{"formula": "orthorhombic BiLiO₂", "sg": "Pmn2₁", "xc": "DFT (r2SCAN)", "mass density [g/cm3]": 7.05, "formation energy with respect to competing phases [meV/atom]": 48, "cohesive energy of the solid [eV atom⁻¹]": 3.94}
{"formula": "hexagonal BiRhLu", "sg": "P6̄2m", "xc": "DFT (r2SCAN)", "mass density [g/cm3]": 12.58, "formation energy with respect to competing phases [meV/atom]": -25, "cohesive energy of the solid [eV atom⁻¹]": 4.77, "DOS at the Fermi level [per eV per atom]": 0.51}
{"formula": "L21 VRu₂Ge", "xc": "DFT (r2SCAN)", "mass density [g/cm3]": 10.10, "cohesive energy of the solid [eV atom⁻¹]": 5.71, "DOS at the Fermi level [per eV per atom]": 0.65}
{"formula": "tetragonal Ru₂LaGe₂", "sg": "I4/mmm", "xc": "DFT (r2SCAN)", "mass density [g/cm3]": 8.54, "formation energy with respect to competing phases [meV/atom]": -127, "DOS at the Fermi level [per eV per atom]": 0.38}
{"formula": "orthorhombic TcNa₃O₂N₂", "sg": "Fmm2", "xc": "r2SCAN+rVV10", "mass density [g/cm3]": 3.00, "cohesive energy of the solid [eV atom⁻¹]": 4.25}
{"formula": "monoclinic CaFeO₅P", "sg": "C2/c", "xc": "DFT (r2SCAN)", "mass density [g/cm3]": 3.77, "formation energy with respect to competing phases [meV/atom]": 17, "cohesive energy of the solid [eV atom⁻¹]": 5.61}
{"formula": "monoclinic AlNi₃LiO₅", "sg": "C2/m", "xc": "r2SCAN+U", "mass density [g/cm3]": 5.54, "formation energy with respect to competing phases [meV/atom]": 25}
{"formula": "monoclinic ordered KMg₀.₅Cd₀.₅Br₃", "sg": "C2/m", "xc": "DFT (r2SCAN)", "mass density [g/cm3]": 3.95, "formation energy with respect to competing phases [meV/atom]": 15, "cohesive energy of the solid [eV atom⁻¹]": 2.87}
{"formula": "monoclinic CuLa₂CsSe₆", "sg": "C2/m", "xc": "r2SCAN+rVV10", "mass density [g/cm3]": 5.31, "formation energy with respect to competing phases [meV/atom]": 21, "cohesive energy of the solid [eV atom⁻¹]": 4.46}
{"formula": "trigonal In₂GaP₃", "sg": "P3m1", "xc": "DFT (PBEsol)", "mass density [g/cm3]": 4.598, "average nearest-neighbor distance ⟨dNN⟩ [Å]": 2.447, "unit-cell edge length a [Å]": 4.052, "c-axis length [Å]": 9.961, "⟨d⟩ from the In site to its 4 NNs [Å]": 2.518}
{"formula": "triclinic PdMnF₅", "sg": "P1̄", "xc": "DFT (r2SCAN)", "mass density [g/cm3]": 4.77, "formation energy with respect to competing phases [meV/atom]": 48, "cohesive energy of the solid [eV atom⁻¹]": 3.86}
{"formula": "trigonal La₂PoI₂", "sg": "P3̄m1", "xc": "r2SCAN+rVV10", "mass density [g/cm3]": 6.18, "formation energy with respect to competing phases [meV/atom]": 25, "cohesive energy of the solid [eV atom⁻¹]": 4.32, "DOS at the Fermi level [per eV per atom]": 0.57}
{"formula": "triclinic Ga₃ZnTc₅Si₆", "sg": "P1̄", "xc": "DFT (r2SCAN)", "mass density [g/cm3]": 7.77, "cohesive energy of the solid [eV atom⁻¹]": 5.12}
{"formula": "monoclinic InSiHSe₄", "sg": "P2₁", "xc": "r2SCAN+rVV10", "mass density [g/cm3]": 4.48, "formation energy with respect to competing phases [meV/atom]": 104, "cohesive energy of the solid [eV atom⁻¹]": 3.30}
{"formula": "tetragonal CuFeCsAs₂", "sg": "P4/nmm", "xc": "DFT (r2SCAN)", "mass density [g/cm3]": 5.50, "formation energy with respect to competing phases [meV/atom]": 72, "cohesive energy of the solid [eV atom⁻¹]": 3.29, "DOS at the Fermi level [per eV per atom]": 0.52}
{"formula": "full-Heusler GaNbNi₂", "xc": "DFT (r2SCAN)", "mass density [g/cm3]": 8.90, "formation energy with respect to competing phases [meV/atom]": -2, "cohesive energy of the solid [eV atom⁻¹]": 5.00, "DOS at the Fermi level [per eV per atom]": 0.52}
{"formula": "cubic Al₆SiP", "sg": "Fm3̄m", "xc": "DFT (r2SCAN)", "mass density [g/cm3]": 2.96, "formation energy with respect to competing phases [meV/atom]": 363, "cohesive energy of the solid [eV atom⁻¹]": 3.52, "DOS at the Fermi level [per eV per atom]": 0.42}
{"formula": "tetragonal Pt₃Cr₄Ge", "sg": "P4/mmm", "xc": "DFT (PBE)", "mass density [g/cm3]": 12.54, "formation energy with respect to competing phases [meV/atom]": 17, "cohesive energy of the solid [eV atom⁻¹]": 4.88, "DOS at the Fermi level [per eV per atom]": 0.29}
{"formula": "monoclinic AlLa₂SiH₃", "sg": "Pm", "xc": "DFT (r2SCAN)", "mass density [g/cm3]": 4.93, "formation energy with respect to competing phases [meV/atom]": 6, "cohesive energy of the solid [eV atom⁻¹]": 4.01, "DOS at the Fermi level [per eV per atom]": 0.11}
{"formula": "monoclinic Ba₂LuBeO₆B", "sg": "Cm", "xc": "DFT (r2SCAN)", "mass density [g/cm3]": 6.20, "formation energy with respect to competing phases [meV/atom]": 5, "cohesive energy of the solid [eV atom⁻¹]": 6.41}
{"formula": "rhombohedral YCaC", "sg": "R3m", "xc": "r2SCAN+rVV10", "mass density [g/cm3]": 3.09, "formation energy with respect to competing phases [meV/atom]": 159, "cohesive energy of the solid [eV atom⁻¹]": 4.92, "DOS at the Fermi level [per eV per atom]": 0.43}
{"formula": "orthorhombic AlZnTl₂Te₅", "sg": "Imm2", "xc": "r2SCAN+rVV10", "mass density [g/cm3]": 6.55, "cohesive energy of the solid [eV atom⁻¹]": 2.87, "DOS at the Fermi level [per eV per atom]": 0.107}
{"formula": "LiIr", "sg": "Pm-3m", "xc": "DFT (r2SCAN)", "mass density [g/cm3]": 13.99, "cohesive energy of the solid [eV atom⁻¹]": 4.17, "DOS at the Fermi level [per eV per atom]": 0.866}
{"formula": "Li2PoO3", "sg": "C2/c", "xc": "DFT (r2SCAN)", "mass density [g/cm3]": 6.48, "formation energy with respect to competing phases [meV/atom]": 97, "cohesive energy of the solid [eV atom⁻¹]": 3.85}
{"formula": "monoclinic Cr₂Si₂O₇", "sg": "C2/m", "xc": "r2SCAN+U", "mass density [g/cm3]": 3.92, "formation energy with respect to competing phases [meV/atom]": 86}
{"formula": "double perovskite WCdBa₂O₆", "xc": "DFT (r2SCAN)", "mass density [g/cm3]": 7.57, "formation energy with respect to competing phases [meV/atom]": -30, "cohesive energy of the solid [eV atom⁻¹]": 5.66}
{"formula": "rhombohedral HfHgCl₆", "sg": "R3̄", "xc": "r2SCAN+rVV10", "mass density [g/cm3]": 4.95, "formation energy with respect to competing phases [meV/atom]": 25, "cohesive energy of the solid [eV atom⁻¹]": 3.56}
{"formula": "Mg2TiB4O", "sg": "R-3m", "xc": "DFT (PBE)", "mass density [g/cm3]": 3.46, "formation energy with respect to competing phases [meV/atom]": 55, "cohesive energy of the solid [eV atom⁻¹]": 5.61, "DOS at the Fermi level [per eV per atom]": 0.16}
{"formula": "trigonal Be₂TiScSi₂", "sg": "P3̄m1", "xc": "DFT (r2SCAN)", "mass density [g/cm3]": 3.36, "cohesive energy of the solid [eV atom⁻¹]": 4.85, "DOS at the Fermi level [per eV per atom]": 0.38}
{"formula": "monoclinic Lu₄La₂O₉", "sg": "C2/m", "xc": "DFT (r2SCAN)", "mass density [g/cm3]": 8.72, "formation energy with respect to competing phases [meV/atom]": 87, "cohesive energy of the solid [eV atom⁻¹]": 7.11}
{"formula": "tetragonal Ga₈CoY₂", "sg": "P4/mmm", "xc": "DFT (r2SCAN)", "mass density [g/cm3]": 6.77, "formation energy with respect to competing phases [meV/atom]": 20, "cohesive energy of the solid [eV atom⁻¹]": 3.72, "DOS at the Fermi level [per eV per atom]": 0.33}
{"formula": "tetragonal CrThAsN", "sg": "P4/nmm", "xc": "DFT (r2SCAN)", "mass density [g/cm3]": 8.30, "formation energy with respect to competing phases [meV/atom]": -13, "cohesive energy of the solid [eV atom⁻¹]": 5.55, "DOS at the Fermi level [per eV per atom]": 0.53}